Simulation summary

compound & space group & method & result \\
\hline
Fe2TcBr8 & C2/m & r2SCAN+U+rVV10 & hole mass (at 24° from the normal to the ab plane) 4.3 m_e; hole mass (along [101]) 20 m_e; hole mass (along b) 23 m_e \\
C$_{15}$H$_{16}$N$_{2}$O$_{3}$ & P$\bar{1}$ & r2SCAN+rVV10 & hole mass (along a) 2.1 m_e; hole mass (at 16° from the normal to the ab plane) 19 m_e \\
Fr$_{4}$RbBr$_{5}$ & Immm & r2SCAN+rVV10 & hole mass (along b) 2.1 m_e; hole mass (along a) 14 m_e; hole mass (along c) 25 m_e \\
MgAlON & Pca2$_{1}$ & r2SCAN & hole mass (along c) 0.70 m_e; hole mass (along a) 3.0 m_e \\
NaAlGe2O6 & C2/c & r2SCAN & hole mass (at 4° from a) 2.2 m_e; hole mass (along b) 9.4 m_e; hole mass (at 4° from the normal to the ab plane) 12 m_e \\
NpO$_{2}$I & P2$_{1}$/m & r2SCAN+rVV10 & hole mass (along a) 0.50 m_e; hole mass (along b) 3.4 m_e \\
Tl3BrF2 & P21/m & r2SCAN+rVV10 & hole mass (at 18° from the normal to the ab plane) 1.1 m_e; hole mass (along b) 1.7 m_e; hole mass (at 18° from a) 2.3 m_e \\
CaRu(PO$_{4}$)$_{2}$ & C2/m & r2SCAN & hole mass (normal to the ab plane) 6.2 m_e; hole mass (along b) 7.6 m_e; hole mass (along a) 24 m_e \\
CsMn2O4 & Pmmn & r2SCAN+U & hole mass (along c) 1.1 m_e; hole mass (along a) 2.6 m_e; hole mass (along b) 19 m_e \\
C$_{18}$H$_{13}$FO$_{2}$ & P2$_{1}$ & r2SCAN+rVV10 & hole mass (along b) 1.6 m_e; hole mass (along a) 3.6 m_e \\
K2CdZn2S4 & C2/m & r2SCAN & hole mass (along b) 0.43 m_e; hole mass (along c) 1.7 m_e; hole mass (normal to the bc plane) 21 m_e \\
ZnPSeS$_{2}$ & C2/m & r2SCAN+rVV10 & hole mass (along a) 0.48 m_e; hole mass (along b) 0.51 m_e; hole mass (normal to the ab plane) 8.3 m_e \\